Formula & Space group & Method & Result \\
\hline
NbTi & Pm$\bar{3}$m & SCAN & cell volume V 34.35 Å³; number of formula units Z 1; volume per atom 17.17 Å³ \\
TlGaSeTe & R3m & DFT (LDA) & cell volume V (hexagonal axes) 351.1 Å³; number of formula units Z 3 \\
half-Heusler TiPdSn & - & DFT (r2SCAN) & cell volume V 234.8 Å³; number of atoms in the cell 12 \\
Ac₂MgAgSbAs₂ & R3m & r2SCAN+rVV10 & cell volume V (hexagonal axes, Z = 3) 606.7 Å³ \\
NaNbB$_{2}$O$_{6}$ & Cmc2$_{1}$ & DFT (r2SCAN) & cell volume V 666.8 Å³; number of atoms in the cell 40 \\
antiperovskite Ti3InC & Pm-3m & DFT-PBE & cell volume V (5 atoms) 76.49 Å³; volume per atom 15.30 Å³ \\
Tl2AgBSe4 & P-1 & r2SCAN+rVV10 & cell volume V 395.0 Å³; number of formula units Z 2; volume per atom 24.69 Å³ \\
WTi$_{5}$N$_{3}$ & P3m1 & DFT-PBEsol & cell volume V (Z = 1) 109.1 Å³ \\
NaAg$_{3}$HfS$_{4}$ & P$\bar{4}$3m & MACE-MPA-0 (machine-learned potential) & cell volume V 234.5 Å³; number of formula units Z 1 \\
Ba$_{3}$ZrSn$_{2}$O$_{9}$ & Cmmm & MACE-MPA-0 (machine-learned potential) & cell volume V 447.6 Å³; number of formula units Z 2; volume per atom 14.92 Å³ \\
CaNiCuSi$_{2}$ & I$\bar{4}$m2 & SCAN & cell volume V 154.1 Å³; number of formula units Z 2 \\
LiCuSb & P6$_{3}$mc & DFT (r2SCAN) & cell volume V (Z = 2) 108.1 Å³ \\
Ho$_{2}$CCl$_{2}$ & P$\bar{3}$m1 & rev-vdW-DF2 & cell volume V (5 atoms) 106.3 Å³ \\
Pd$_{2}$CuAg & P4/mmm & DFT (r2SCAN) & cell volume V (Z = 1) 58.60 Å³; volume per atom 14.65 Å³ \\
B$_{2}$CS & I$\bar{4}$2d & DFT (r2SCAN) & cell volume V 141.1 Å³; number of formula units Z 4 \\
GeBi$_{2}$Te$_{4}$ & I$\bar{4}$m2 & PET-OMAD-S (machine-learned potential) & cell volume V 452.2 Å³; number of atoms in the cell 14 \\
RbTlWO4 & C2/c & DFT (r2SCAN) & cell volume V (Z = 4) 530.6 Å³ \\
FrCs$_{3}$Cl$_{4}$ & Im$\bar{3}$m & r2SCAN+rVV10 & cell volume V (16 atoms) 554.9 Å³ \\
GeSb$_{2}$Se$_{2}$Te$_{2}$ & I$\bar{4}$m2 & PET-OMat-S (machine-learned potential) & cell volume V (14 atoms) 418.0 Å³; volume per atom 29.86 Å³ \\
CsKTeCl4I2 & I-4m2 & DFT (r2SCAN) & cell volume V (18 atoms) 654.0 Å³ \\
wurtzite magnesium telluride & - & vdW-DF3-opt2 & cell volume V 135.1 Å³; number of formula units Z 2 \\
SnSSe & P3m1 & MACE-MPA-0+D3(BJ) (machine-learned potential) & cell volume V 216.2 Å³; number of formula units Z 3 \\
BiAsTeSe$_{2}$ & P3m1 & r2SCAN+D4 & cell volume V (5 atoms) 141.5 Å³ \\
HgZn$_{3}$O$_{4}$ & P$\bar{4}$m2 & vdW-DF2 & cell volume V 115.9 Å³; number of atoms in the cell 8 \\
Co$_{5}$Al$_{4}$Ge & P4/mmm & PET-OMat-S (machine-learned potential) & cell volume V (10 atoms) 117.4 Å³; volume per atom 11.74 Å³ \\
TaSe$_{2}$Cl$_{2}$ & C2/m & r2SCAN+rVV10 & cell volume V 464.4 Å³; number of atoms in the cell 20 \\
dizinc stannate & R$\bar{3}$ & DFT (r2SCAN) & cell volume V (hexagonal axes, 126 atoms) 1630 Å³ \\
Ni6AuHg & P-6m2 & DFT-PBEsol & cell volume V 98.72 Å³; number of atoms in the cell 8 \\
Ni4Mg2In5Sn & P-42m & PET-OMat-S (machine-learned potential) & cell volume V (Z = 1) 238.2 Å³ \\
Ni$_{2}$CrTe$_{3}$ & P3m1 & r2SCAN+rVV10 & cell volume V 131.9 Å³; number of atoms in the cell 6 \\
K$_{2}$MgPuCl$_{6}$ & P2$_{1}$/c & r2SCAN+U & cell volume V 556.0 Å³; number of formula units Z 2 \\
BaYAu2Sb2 & P-3m1 & r2SCAN+rVV10 & cell volume V 163.4 Å³; number of atoms in the cell 6 \\